First-principles data

V8Os (I4/mmm); DFT (r2SCAN); ρλ product along the least favorable axis 8.22 ×10⁻¹⁶ Ω m²
La3GeN (P4/mbm); r2SCAN+rVV10; ρλ product along the least favorable axis 24.7 ×10⁻¹⁶ Ω m²; spin polarisation of the current -2 %
Ir2Rh6Nb (C2/m); DFT (r2SCAN); ρλ product along the least favorable axis 11.0 ×10⁻¹⁶ Ω m²
InAgMg14 (P4/mmm); DFT (r2SCAN); ρλ product along the least favorable axis 11.9 ×10⁻¹⁶ Ω m²